| Crystal | Symmetry | Functional | Result |
|---|---|---|---|
| MnAu3 | I4/mmm | r2SCAN meta-GGA | abs(m$_{spin}$) on Mn (SOC) 4.34 μB |
| FeNi$_{4}$Pt$_{3}$ | C2/m | r2SCAN meta-GGA | abs(m$_{spin}$) on Fe (SOC) 3.22 μB; abs(m$_{spin}$) on Ni (SOC) 0.89 μB; spin contribution to the total magnetic moment with SOC 7.09 μB per formula unit |
| protactinium tetrachloride | I4$_{1}$/amd | r²SCAN+rVV10 | abs(m$_{spin}$) on Pa (SOC) 0.84 μB |
| Co$_{4}$Ir | I4/m | r2SCAN meta-GGA | abs(m$_{spin}$) on Co (SOC) 2.04 μB; abs(m$_{spin}$) on Ir (SOC) 0.87 μB; spin contribution to the total magnetic moment with SOC 8.62 μB per formula unit |
| RbCm2F8 | C2/m | r2SCAN meta-GGA | abs(m$_{s}$) on Cm (SOC) 5.82 μB; spin contribution to the total magnetic moment with SOC 12.63 μB per formula unit |
| LaPtO$_{3}$ | Pbcm | r2SCAN meta-GGA | abs(m$_{spin}$) on Pt (SOC) 0.00 μB; abs(m$_{spin}$) on O (SOC) 0.00 μB |
| CdPuO$_{4}$ | Cmmm | r2SCAN meta-GGA | abs(m$_{spin}$) on Pu (SOC) 1.77 μB |
| Mn$_{2}$Pd$_{8}$Te | C2/m | r2SCAN meta-GGA | abs(m$_{spin}$) on Mn (SOC) 4.13 μB |
| Na$_{3}$LiU$_{2}$Te$_{6}$ | C2/m | r²SCAN+rVV10 | abs(m$_{spin}$) on U (SOC) 2.07 μB |
| Fe$_{3}$Ir | I4/mmm | r2SCAN meta-GGA | abs(m$_{spin}$) on Fe (SOC) 3.01 μB; abs(m$_{spin}$) on Ir (SOC) 0.70 μB; spin contribution to the total magnetic moment with SOC 9.39 μB per formula unit |
| CaAc2NpO6 | P21/c | r²SCAN+U | abs(m$_{spin}$) on Np (SOC) 2.46 μB; spin contribution to the total magnetic moment with SOC 2.87 μB per formula unit |
| CaRhIrO$_{6}$ | P$\bar{3}$1c | r2SCAN meta-GGA | abs(m$_{spin}$) on Rh (SOC) 0.56 μB; abs(m$_{spin}$) on Ir (SOC) 0.78 μB |